- hexagonal Mg(0001)/rhombohedral Ca2PI(0001) interface: r2SCAN+rVV10 (remark: this method failed a lab check: work of separation) interface separation energy 0.145 J/m^2
- I4/mmm Sr2TiO4(001) on Ibam SiS2(010): r2SCAN+rVV10 interface separation energy 0.287 J/m^2, shortest distance across the interface 3.24 Å, interface dipole 0.153 eV
- AlB2-type YSi2(10-10)/rhombohedral NaHoS2(10-14) interface: r2SCAN+rVV10 (remark: this method failed a lab check: work of separation) interface separation energy 0.67 J/m^2
- monoclinic GeS2(001)/hexagonal ZnO(10-10) interface: r2SCAN+rVV10 interface separation energy 0.460 J/m^2, shortest distance across the interface 2.57 Å, interface dipole -0.290 eV
- rhombohedral Bi3Se4(0001)/trigonal HfSe2(0001) interface: r2SCAN+rVV10 (remark: this method failed a lab check: work of separation) interface separation energy 0.234 J/m^2
- perovskite Ti3AlC(100)/hexagonal Tb(10-10) interface: r2SCAN+rVV10 interface separation energy 2.54 J/m^2, shortest distance across the interface 2.45 Å, contact potential difference (CPD) 1.02 eV
- stannite Ag2ZnSnS4(001)/antiperovskite Sr3BiN(100) interface: r2SCAN+rVV10 interface separation energy 1.00 J/m^2, shortest distance across the interface 2.06 Å
- cubic ZnSe(100)/monoclinic ZnAs2(100) interface: r2SCAN+rVV10 interface separation energy 0.56 J/m^2, shortest distance across the interface 2.41 Å, interface dipole 0.68 eV